DFT results

Task: estimate the HSE06 result for N2S3O (Cc).
Answer: calculated least direct gap 3.08 eV

Task: estimate the HSE06 result for Cs5NbO4F2 (Amm2).
Answer: calculated least direct gap 5.20 eV and calculated band gap with spin-orbit coupling 5.20 eV

Q: What does GW (G0W0@r2SCAN) give for Bi2Sn3Te6 (R-3m)?
A: The calculated least direct gap is 0.57 eV, the quasiparticle weight at valence top is 0.77 and the quasiparticle weight at conduction bottom is 0.77.

Task: estimate the HSE06 result for BiBS3O12 (C2/c).
Answer: calculated least direct gap 6.17 eV, calculated band gap with spin-orbit coupling 4.94 eV and calculated least direct gap with spin-orbit coupling 4.96 eV

Task: estimate the HSE06 result for C11H10N4O (Aea2).
Answer: calculated least direct gap 4.17 eV and calculated band gap with spin-orbit coupling 4.14 eV

Q: What does HSE06 give for Rb2Ca2NpO6 (C2/m)?
A: The calculated least direct gap is 4.32 eV.

Q: What does r2SCAN+rVV10 give for CsBi2CuS4 (Cmc21)?
A: The calculated least direct gap is 0.69 eV and the calculated band gap with spin-orbit coupling is 0.25 eV.

Q: What does r2SCAN give for SrNiF6 (R-3m)?
A: The calculated least direct gap is 2.16 eV.

Task: estimate the r2SCAN+U result for pyrochlore Lu2Mn2O7.
Answer: calculated least direct gap 1.80 eV

Q: What does HSE06 give for C20H12Cl2N2 (P-1)?
A: The calculated least direct gap is 3.38 eV and the calculated band gap with spin-orbit coupling is 3.27 eV.

Q: What does HSE06 give for C21H15FO (C2)?
A: The calculated least direct gap is 3.15 eV and the calculated band gap with spin-orbit coupling is 3.13 eV.

Task: estimate the HSE06 result for CsSmMnSe3 (Cmcm) (remark: 4f levels left out).
Answer: calculated least direct gap 2.95 eV